Calculations on alpha-lithium iridate [C2/m] with revPBE yield a magnetic moment per formula unit of 0.00 μB.

Calculations on MnCoCuAl [P4mm] with r2SCAN (remark: not the ground state) yield a net magnetic moment of 4.97 μB per formula unit.

With r2SCAN, we obtain for K2AgBi [Cmcm] a net moment per formula unit of 0.00 μB.

With r2SCAN+rVV10, we obtain for C16H10CuF6N2O2 [P-1] a magnetic moment of 1.00 μB per formula unit.

With rSCAN, we obtain for BaIrGeO6 [P312] (remark: other calculations of this phase find no net moment) a net magnetic moment of 2.98 μB/formula unit.

Calculations on BiInSe3 [Pnma] with r2SCAN+rVV10 yield a total spin moment per formula unit of 0.00 μB.

Calculations on MgPt2Si2 [P2_1/m] with r2SCAN yield a magnetic moment per formula unit of 0.00 μB.

With MS-PBEl, we obtain for Mn3Si [Pm-3m] a magnetic moment of 5.57 μB per formula unit.

With PBE, we obtain for CaMnPb [Imm2] a net moment of 0.00 μB/formula unit.

Calculations on Cu5GaO4 [P2_1/c] with r2SCAN yield a total spin moment of 0.00 μB per formula unit.

With r2SCAN+U, we obtain for Sr2FeO3I [Cm] a total spin moment of 0.00 μB per formula unit.

Calculations on TlCa2LuO5 [C2/m] with r2SCAN yield a magnetic moment per formula unit of 0.00 μB.

With r2SCAN, we obtain for K2CdGe [Cmcm] a total spin moment of 0.00 μB per formula unit.

With HSE06+D3, we obtain for BSb [F-43m] a total magnetic moment of 0.00 μB/formula unit.

With r2SCAN, we obtain for In2GeO2 [Immm] a net magnetic moment per formula unit of 0.00 μB.

Calculations on RbPa2As3 [P-3m1] with PBE yield a total magnetic moment of 0.00 μB/formula unit.

With r2SCAN, we obtain for iron(III) selenide (Fe2Se3) [Imm2] a total spin moment of 0.00 μB per formula unit.

Calculations on demicheleite-(Cl) (bismuth sulfochloride) [Pnma] with r2SCAN+rVV10 yield a magnetic moment of 0.00 μB/formula unit.

Calculations on Cu4MnTe4 [I-42m] with PBEsol yield a net moment of 3.17 μB/formula unit.

With r2SCAN+U, we obtain for PtAu2CrO6 [Cmmm] a total magnetic moment per formula unit of 0.73 μB.

Calculations on KCl2 [C2/m] with r2SCAN yield a magnetic moment of 0.00 μB per formula unit.

Calculations on barium cobalt tantalate (Ba3CoTa2O9) [P-3m1] with r2SCAN+U (remark: the magnetic order is undecided) yield a total spin moment of 0.00 μB/formula unit.

Calculations on KEu2Cd2Sb3 [Pnma] with r2SCAN+rVV10 yield a total magnetic moment of 13.98 μB per formula unit.

With r2SCAN, we obtain for Ti3Ir2Si3 [Cmcm] a total spin moment of 0.00 μB per formula unit.

Calculations on Pd3C2 [P-31m] with r2SCAN (remark: the magnetic order is undecided) yield a magnetic moment of 1.3 μB per formula unit.

Calculations on Y2Co2Cu [Immm] with r2SCAN yield a net moment of 0.00 μB/formula unit.

Calculations on LiMgBN2 [I-4m2] with r2SCAN yield a net moment of 0.00 μB/formula unit.

Calculations on NaEuSnF6 [P3] with r2SCAN+rVV10 yield a total magnetic moment of 6.00 μB per formula unit.

Calculations on MoMn3Te4 [P-43m] with PBEsol (remark: doubtful; another spin order may be lower) yield a total magnetic moment per formula unit of 9.59 μB.

Calculations on ScCuZn2 [Fm-3m] with PBE yield a net magnetic moment of 0.00 μB/formula unit.

Calculations on CaPd6Bi [P4/mmm] with r2SCAN yield a net magnetic moment of 0.00 μB per formula unit.

Calculations on EuCd2As2 [P-3m1] with PBEsol yield a magnetic moment of 6.98 μB per formula unit.